DFT results

At the r²SCAN+DMFT at 600 K with a fixed double counting level, FeCoPd$_{2}$As$_{2}$ (space group P$\bar{4}$m2, No. 115) (double counting: fixed, bands: r2scan, kelvin: 600) shows a magnetic-ion character at the poorer band edge in DMFT, set to 0 if gapless or if a wide band determines the gap of 0.00 %. At the PBEsol+DMFT at 600 K with a fixed double counting level, Sc$_{4}$TiCo$_{5}$ (space group P4/mmm, No. 123) shows a magnetic-ion character at the poorer band edge in DMFT, set to 0 if gapless or if a wide band determines the gap of 0.00 %. According to PBEsol+DMFT at 600 K with U = 6.9 eV and a fixed double counting, Mn$_{3}$Al$_{2}$B$_{3}$ (space group Cmcm, No. 63) (u: 6.9, double counting: fixed, bands: pbesol, kelvin: 600) has a magnetic-ion character at the poorer band edge in DMFT, set to 0 if gapless or if a wide band determines the gap of 0.00 %. According to r²SCAN+DMFT at 600 K with a fixed double counting, Ti$_{5}$Sn$_{3}$O (space group P6$_{3}$/mcm, No. 193) has a magnetic-ion character at the poorer band edge in DMFT, set to 0 if gapless or if a wide band determines the gap of 0.00 %.